Computed values

Na$_8$SnSb$_4$ (space group #227); r2SCAN+rVV10 (remark: without LO-TO splitting); top optical phonon 201 cm-1
Na$_2$CaAu$_3$As$_3$ (space group #167); r2SCAN; shear modulus 21 GPa; Young's modulus 54 GPa